ordered Sc0.6In0.4N (I4/mmm) / MGGAC / average electron effective mass 0.36 m_0
AuSeCl7 (P21/c) / r²SCAN+rVV10 / formation energy per atom -0.51 eV/atom